Calculated properties

Compound; Space group; Method; Remark; Magnetic moment [μB per formula unit]
FeRh4ZnSnPb; I-4m2; HSE06; another spin order may be lower; 4.35